HSE12s predicts that the Lu-Ni-Al compound LuNi4Al (F-43m) has a conventional cell volume of 315.2 Å³, a number of formula units Z of 4 and a volume per atom of 13.13 Å³.
PBE gives ZrTiSe4 (zirconium titanium selenide) (P2_1) a conventional cell volume of 272.6 Å³ and a number of atoms in the cell of 12.